Calculated properties

vdW-DF2 predicts that trinickel tetraselenide (Ni$_{3}$Se$_{4}$) (space group R$\bar{3}$m, No. 166) has a volume of the unit cell (hexagonal axes) of 421.6 Å³, a number of formula units Z of 3 and a volume per atom of 20.08 Å³.
r2SCAN+U gives BaMg$_{6}$Al$_{6}$Ti$_{2}$O$_{20}$ (space group R$\bar{3}$, No. 148) a volume of the unit cell (hexagonal axes) of 1044 Å³ and a number of atoms in the cell of 105.
AM05 gives Pt$_{2}$Al$_{3}$ (space group P$\bar{3}$m1, No. 164) a volume of the unit cell (5 atoms) of 79.15 Å³ and a volume per atom of 15.83 Å³.
PBEsol gives Rh4NiPdZn6 (space group I4/mmm) a volume of the unit cell (24 atoms) of 311.1 Å³.
PET-MAD-S 1.6 (machine-learned potential) gives Ru$_{2}$Al$_{3}$ (space group I4/mmm, No. 139) a volume of the unit cell of 135.7 Å³, a number of atoms in the cell of 10 and a volume per atom of 13.57 Å³.
PET-MAD-S 1.6 (machine-learned potential) predicts that 2H-CuGaO2 (space group P63/mmc) has a volume of the unit cell (Z = 2) of 87.23 Å³ and a volume per atom of 10.90 Å³.
MACE-MPA-0+D3(BJ) (machine-learned potential) predicts that Bi4SOSe2Cl4 (space group Cm) (remark: doubtful: it relaxed to a cell whose proportions differ from the given one's by over 8%) has a volume of the unit cell (24 atoms) of 647.0 Å³.
HSE06+D3 gives C$_{52}$H$_{46}$O$_{4}$ (space group P$\bar{1}$, No. 2) a volume of the unit cell (102 atoms) of 942.7 Å³ and a volume per atom of 9.242 Å³.
r2SCAN predicts that LaZn$_{2}$Ga$_{2}$ (space group Imm2, No. 44) has a volume of the unit cell (10 atoms) of 194.8 Å³.
MACE-MPA-0 (machine-learned potential) gives TaNb$_{2}$Sb$_{3}$ (space group Imm2, No. 44) a volume of the unit cell (Z = 4) of 516.2 Å³.
MACE-MPA-0+D3(BJ) (machine-learned potential) predicts that ordered In$_{0.5}$Ga$_{0.5}$S$_{0.25}$Se$_{0.75}$ (space group P3m1, No. 156) has a volume of the unit cell of 213.8 Å³, a number of atoms in the cell of 8 and a volume per atom of 26.73 Å³.
revPBE+D3(BJ) predicts that Li$_{3}$Zn (space group Fm$\bar{3}$m, No. 225) has a volume of the unit cell of 225.6 Å³ and a number of atoms in the cell of 16.
PBEsol predicts that ilmenite-type ZnGeO3 (space group R-3) has a volume of the unit cell (hexagonal axes, 30 atoms) of 297.5 Å³ and a volume per atom of 9.917 Å³.
r2SCAN predicts that ZnAl$_{2}$P$_{2}$S (space group Imm2, No. 44) has a volume of the unit cell (Z = 6) of 727.2 Å³.
r2SCAN+rVV10 gives V$_{14}$Mo$_{14}$O$_{76}$Te (space group P1, No. 1) a volume of the unit cell of 1379 Å³ and a number of atoms in the cell of 105.
PBE+U predicts that Gd$_{4}$NiGa$_{12}$ (space group Im$\bar{3}$m, No. 229) has a volume of the unit cell (Z = 2) of 647.0 Å³ and a volume per atom of 19.03 Å³.
PBEsol gives PtIrGe$_{2}$ (space group Pmc2$_{1}$, No. 26) a volume of the unit cell of 125.9 Å³ and a number of formula units Z of 2.
PET-MAD-S 1.6 (machine-learned potential) predicts that TiRuSi (space group Pnma, No. 62) has a volume of the unit cell of 172.4 Å³, a number of formula units Z of 4 and a volume per atom of 14.37 Å³.
r2SCAN gives perovskite Sc$_{3}$AlN a volume of the unit cell of 85.39 Å³ and a number of atoms in the cell of 5.
r2SCAN predicts that W$_{3}$Ni (space group Pm$\bar{3}$m, No. 221) has a volume of the unit cell of 58.27 Å³ and a number of formula units Z of 1.
r2SCAN+rVV10 predicts that MgSnGe$_{2}$Se$_{4}$ (space group P$\bar{4}$m2, No. 115) has a volume of the unit cell of 185.8 Å³ and a number of formula units Z of 1.
r2SCAN predicts that MgBi$_{2}$ (space group Cmcm, No. 63) has a volume of the unit cell of 342.2 Å³ and a number of formula units Z of 4.
PBEsol predicts that Na$_{2}$AgBi$_{3}$ZrS$_{8}$ (space group C2/m, No. 12) has a volume of the unit cell of 704.7 Å³ and a number of atoms in the cell of 30.
r2SCAN gives Er3Co2Ga4 (space group P-6) a volume of the unit cell of 160.7 Å³ and a number of formula units Z of 1.